1. Pb2SeS (P4/mmm), +1.5% biaxial strain in the (001) plane: MS2 average volume per atom 28 A^3/atom
2. RaSr2Sb2 (P-3m1, no. 164): r2SCAN+rVV10 computed VBM–CBM gap 1.6 eV